DFT results

We ran DFT (r2SCAN) on LiZn2GaSe4 [I-42m, tetragonal] and found that its net moment per formula unit is 0.00 μB.

We ran DFT (r2SCAN) on Zr8C5 [R-3m, rhombohedral] and found that its net magnetic moment is 0.00 μB per formula unit.

We ran DFT (PBEsol) on Co8PN [P-42m, tetragonal] (remark: another spin order may be lower) and found that its magnetic moment is 7.72 μB per formula unit.

When MnFe3N4 [P-43m, cubic] is calculated with hybrid DFT (HSE06), the net magnetic moment is 2.65 μB per formula unit.